At the PBE level, Co6Sn4C [P63/mmc] shows a conventional cell volume (Z = 2) of 319.7 Å³.

At the PBEsol level, hexagonal MoTiC2 [No. 187] shows a cell volume V of 46.71 Å³ and a number of atoms in the cell of 4.

At the r2SCAN level, wurtzite GaP [No. 186] shows a volume of the unit cell of 81.04 Å³, a number of formula units Z of 2 and a volume per atom of 20.26 Å³.

At the rVV10 level, orthorhombic Hg2Sn2Se3Te [No. 38] shows a volume of the conventional unit cell (16 atoms) of 460.9 Å³.

At the HSE06 level, tetragonal BeCuAgSnTe4 [No. 82] shows a conventional cell volume (16 atoms) of 458.3 Å³ and a volume per atom of 28.64 Å³.

At the SevenNet-l3i5 (machine-learned potential) level, trigonal MoPd2Au2 [No. 164] shows a unit cell volume of 82.48 Å³, a number of atoms in the cell of 5 and a volume per atom of 16.50 Å³.

At the r2SCAN level, orthorhombic NbWRuCu5 [No. 25] shows a cell volume of 106.7 Å³ and a number of formula units Z of 1.

At the r2SCAN+U level, orthorhombic Mg14CrVO16 [No. 47] shows a unit-cell volume (Z = 1) of 302.7 Å³.

According to r2SCAN+rVV10, CdZnSe2 [P-4m2] has a volume of the conventional unit cell of 101.0 Å³ and a number of formula units Z of 1.

According to PBEsol, W5Si3 [I4/mcm] has a cell volume V (Z = 4) of 453.8 Å³.

At the r2SCAN level, Rb2CaMgBi2 [P-4m2] shows a unit cell volume of 235.7 Å³ and a number of formula units Z of 1.

According to r2SCAN, orthorhombic Ga3AlN2As2 [No. 42] has a volume of the unit cell (32 atoms) of 519.7 Å³ and a volume per atom of 16.24 Å³.

According to vdW-DF3-opt2, monoclinic Sc2CoSiGe [No. 12] has a conventional cell volume (20 atoms) of 323.4 Å³.

According to r2SCAN+rVV10, tetragonal Ta35AgTe5Se5 [No. 75] has a volume of the conventional unit cell of 919.1 Å³ and a number of formula units Z of 1.

According to PET-OMat-S (machine-learned potential), BaMn2P2 [I4/mmm] has a unit cell volume (Z = 2) of 186.2 Å³.

According to r2SCAN, monoclinic MgAlO(BO3) [No. 12] has a cell volume V (28 atoms) of 260.1 Å³ and a volume per atom of 9.290 Å³.